Computed values

In2GaTeSe2 [P3m1], -1.6% uniaxial strain along [11-20]
functional: rVV10
softest optical mode frequency at q = 0 (negative if unstable): 13.59 cm-1

CoSrO6I [P312, No. 149]
functional: BLYP
softest optical mode frequency at q = 0 (negative if unstable): 118.8 cm-1

Hf4PtAg [P4/mmm]
functional: DFT-HSE06
softest optical mode frequency at q = 0 (negative if unstable): 59.72 cm-1

IrCo3Au4Te8 [R-3m, No. 166]
functional: DFT-PBEsol
softest optical mode frequency at q = 0 (negative if unstable): -38.36 cm-1

Ga5Sb2As3 [I-4m2, No. 119]
functional: DFT-PBEsol
softest optical mode frequency at q = 0 (negative if unstable): 45.06 cm-1

CuPtLa2 [Amm2, No. 38], -3.6% (100) biaxial strain
functional: DFT-HSE06
softest optical mode frequency at q = 0 (negative if unstable): 66.77 cm-1

HfCu2MgTe4 [I-42m, No. 121]
functional: DFT-PBEsol
softest optical mode frequency at q = 0 (negative if unstable): 38.38 cm-1

Ba2Ag [I4/mcm]
functional: DFT-r2SCAN
softest optical mode frequency at q = 0 (negative if unstable): 20.87 cm-1

GaRu3NbTi [Amm2, No. 38]
functional: DFT-r2SCAN
softest optical mode frequency at q = 0 (negative if unstable): 126.6 cm-1

Zr2HfS2Se4 [P3m1, No. 156]
functional: rVV10
softest optical mode frequency at q = 0 (negative if unstable): 20.32 cm-1

1T-TaSe2 [P-3m1, No. 164], ε_[11-20] = +1.6%, uniaxial
functional: rVV10
softest optical mode frequency at q = 0 (negative if unstable): 134.5 cm-1

GaIn4P4Sb [Imm2, No. 44]
functional: DFT-r2SCAN
softest optical mode frequency at q = 0 (negative if unstable): 38.16 cm-1